Computed values

compound, space group, functional, result
Sr2BN2H, #63, r2SCANh, cell volume 384.5 Å³; number of atoms in the cell 24; volume per atom 16.02 Å³
In3AlAs4, #160, r2SCAN+D3(BJ), volume of the conventional unit cell (hexagonal axes) 639.2 Å³; number of formula units Z 3
Nowotny–Juza lithium zinc phosphide, -, r²SCAN, volume of the conventional unit cell (Z = 4) 185.4 Å³
RbLiO2, #12, r2SCANh, cell volume V 224.6 Å³; number of atoms in the cell 16; volume per atom 14.04 Å³